Computed values

We ran r2SCAN on LaNiAg (Cmcm) and found that its superconducting gap is 0.14 meV, its London penetration depth is 62 nm, its coherence length is 420 nm, its Sommerfeld coefficient with phonon enhancement is 7.9 mJ/(K² mol of formula units), its states of both spins at Fermi level is 0.73 per eV per atom and its plasma energy is 3.9 eV. When cubic cuprous hexafluorophosphate (CuPF$_{6}$) (#225) is calculated with r2SCAN, the energy of formation is -2.33 eV/atom. When monoclinic Ba$_{3}$Sn$_{2}$P$_{4}$ (#14) is calculated with r2SCAN+rVV10, the energy above hull is 0.0 meV/atom, the cohesive energy is 4.05 eV/atom, the density is 4.65 g/cm³ and the formation energy with spin-orbit coupling is -0.964 eV/atom. In the lab, undoped ZnSnAs2 (chalcopyrite, I-42d) shows a band gap of 0.73 eV (at Γ). When Be on the Zn site (BeZn) in chalcopyrite zinc tin diarsenide (on 1 of 8 sublattice sites) is calculated with HSE06, the calculated widest gap near the Fermi level is 0.838 eV and the calculated gap between filled and empty levels is 0.838 eV.